Within r2SCAN+rVV10 with HSE06 band edges, As on Ga's site in CuAu-I ordered InGaAs2 [P-4m2] is found to have a transition level above valence band (+2/+1) of 0.10 eV, a transition level below conduction band (+2/+1) of 0.60 eV, a transition level above valence band (+1/0) of 0.46 eV and a transition level below conduction band (+1/0) of 0.24 eV.

An O vacancy in Nb3CuO8 [P21/c] (site 4e at 0.15 0.07 0.45) was studied in r2SCAN with HSE06 band edges (remark: further charges may be stable), where its transition level above valence band (+2/0) equals 0.98 eV, its transition level below conduction band (+2/0) equals 0.80 eV and its transition level above valence band (0/-2) equals 1.42 eV.

Within DD-RSH-CAM, a Nb substitutional on W in WLi4O5 [P-1] is found to have a transition level above valence band (0/-1) of 2.36 eV and a transition level below conduction band (0/-1) of 4.28 eV.

A Te vacancy in CaBa2TeO6 [Fm-3m] was studied in DD-RSH-CAM (remark: further charges may be stable), where its transition level above valence band (+3/+2) equals 1.72 eV, its transition level below conduction band (+3/+2) equals 5.17 eV, its transition level above valence band (+2/0) equals 3.24 eV and its transition level below conduction band (+2/0) equals 3.65 eV.

A native Bi interstitial in bismuthinite (bismuth trisulfide) was studied in DFT-HSE06, where its transition level above valence band (+3/+1) equals 1.34 eV and its transition level below conduction band (+3/+1) equals 0.65 eV.

Within DFT-HSE06, a vanadium substitutional on Al in Al2CaBa2P4 [C2/m] is found to have a transition level above valence band (+1/0) of 0.14 eV, a transition level below conduction band (+1/0) of 0.87 eV, a transition level above valence band (0/-1) of 0.99 eV and a transition level below conduction band (0/-1) of 0.02 eV.

A Co substitutional on Ga in Ga4CaBaO8 [Imm2] was studied in DFT-HSE06 (remark: further charges may be stable), where its transition level above valence band (+1/0) equals 1.27 eV, its transition level below conduction band (+1/0) equals 3.66 eV, its transition level above valence band (0/-1) equals 3.08 eV and its transition level below conduction band (0/-1) equals 1.85 eV.

Within DFT-HSE06, a H vacancy in DyH6P3O6 [C2/m] (site 8j at 0.24 0.19 0.87) (remark: By its imaginary polar vibration the perfect crystal would distort at 0 K, and these numbers are for the undistorted form; 4f levels left out) is found to have a transition level above valence band (+1/0) of 3.03 eV, a transition level below conduction band (+1/0) of 3.70 eV, a transition level above valence band (0/-1) of 3.87 eV and a transition level below conduction band (0/-1) of 2.86 eV.